{"compound": "AgZn2InTe4", "space_group": "I-42m", "method": "r²SCAN+rVV10", "cell volume (Z = 2) [Å³]": 490.7}
{"compound": "Bi2I4O13", "space_group": "P212121", "method": "PBE0", "cell volume V [Å³]": 1230, "number of formula units Z": 4}
{"compound": "Ti4Mo3Ir", "space_group": "Pmmm", "method": "r²SCAN", "volume of the conventional unit cell [Å³]": 123.1, "number of formula units Z": 1}
{"compound": "nickel oxyhydroxide", "space_group": "Pnma", "method": "r²SCAN+U", "cell volume [Å³]": 124.0, "number of formula units Z": 4}